First-principles data

Crystal & Symmetry & Case & Functional & Remark & Result \\
\hline
Co1 F6 Os1 (11$\bar{2}$0) & R$\bar{3}$ & 10.4 Å thick film & DFT (r2SCAN) & - & surface electron affinity 6.28 eV \\
Rb2NaZnCl5 & Cmc21 & - & r2SCAN+rVV10 & - & nearest neighbours (Zn–Cl) 2.23 Å; nearest neighbours (Na–Cl) 2.68 Å; nearest neighbours (Rb–Cl) 3.16 Å \\
La6Zn5In & Cmmm & - & DFT (r2SCAN) & - & net moment 0.00 μB/atom \\
Ge1 Pt1 Zr1 (001) & Pnma & 7.7 Å thick film & hybrid DFT (HSE06) & - & density of states within about 0.2 eV of the Fermi level 0.415 states/eV per atom \\
Au1 I1 Te1 & P2$_1$/c & - & r2SCAN+SOC & The undoped crystal's own electrons and holes change the coefficient by 10 μV/K or more up to 10¹⁸ per cm³ at 600 K and up to 10¹⁹ at 900 K, and the second set's often at heavier doping and lower temperature too. Those values hang on the gap, and on giving electrons and holes the same relaxation time. r2SCAN usually makes a gap too narrow. HSE06 gives these bands a gap of 1.15 eV & undoped conductivity over relaxation time (600 K) 0.0024 ×10¹⁸ per Ω m s; undoped conductivity over relaxation time (900 K) 0.065 ×10¹⁸ per Ω m s \\
Au1 Ba1 Ga1 & P2$_1$3 & holes & r2SCAN+SOC & The undoped crystal's own electrons and holes change the coefficient by 10 μV/K or more up to 10²¹ per cm³ at 300 K, up to 10²¹ at 600 K and up to 10²¹ at 900 K, and the second set's often at heavier doping and lower temperature too. Those values hang on the overlap, and on giving electrons and holes the same relaxation time. r2SCAN can close a real gap. HSE06 gives these bands no gap & highest power factor over relaxation time (300 K) 2.9 ×10¹⁰ W/(m K² s); highest power factor over relaxation time (600 K) 9.8 ×10¹⁰ W/(m K² s); highest power factor over relaxation time (900 K) 15 ×10¹⁰ W/(m K² s) \\
ordered Ba$_{0.2}$Sr$_{0.8}$MoO$_3$ & P4/mmm & - & r2SCAN+U & - & electrons per atom (filled shells, Ba 5p) 5.9; band centre from the Fermi level (filled shells, Ba 5p) -12.68 eV; electrons per atom (filled shells, Mo 4d) 3.9; band centre from the Fermi level (filled shells, Mo 4d) -4.60 eV; electrons per atom (filled shells, O 2p) 5.1; band centre from the Fermi level (filled shells, O 2p) -4.75 eV \\
Fe2 Pd3 Pt2 & C2/m & - & DFT (r2SCAN) & - & nearest neighbours (Fe–Pt) 2.60 Å; nearest neighbours (Fe–Pd) 2.62 Å \\
Nb1 Rh1 Ta2 & Ama2 & - & DFT (r2SCAN) & - & interband ε2 (3 eV) 18; interband ε2 (5 eV) 11 \\
Pd1 Ru1 Sn2 Sr1 & P4/nmm & - & DFT (r2SCAN) & - & electrons per atom (filled shells, Ru 4d) 7.7; band centre from the Fermi level (filled shells, Ru 4d) -1.49 eV; electrons per atom (filled shells, Pd 4d) 9.4; band centre from the Fermi level (filled shells, Pd 4d) -3.30 eV; electrons per atom (filled shells, Sn 5s) 1.5; band centre from the Fermi level (filled shells, Sn 5s) -7.51 eV \\
Au3 Cu1 Sr2 Zn4 & P$\bar{4}$m2 & - & DFT (r2SCAN) & - & field gradient Vzz (Sr) 0.83 ×10²¹ V/m²; field gradient's asymmetry (Sr) 0.88; quadrupole coupling size (Sr) 6.13 MHz; highest NQR line (Sr) 0.955 MHz; field gradient Vzz (Cu) 3.53 ×10²¹ V/m²; field gradient's asymmetry (Cu) 0.00 \\
Cu1 P1 & Cmcm & - & DFT (r2SCAN) & - & Drude plasma energy (mean over directions) 6.734 eV; resistivity times mean free path, ρλ (mean over directions) 9.663 10⁻¹⁶ Ω m² \\